Calculated properties

r²SCAN with independent particles and HSE06's gap, where absorption reaches 1 per μm gives orthorhombic BaYCuS3 (barium yttrium copper sulfide) (No. 63) (remark: by direct transitions alone, 0.64 eV above the indirect gap) a photon energy at which absorption reaches 1 per μm of 2.75 eV.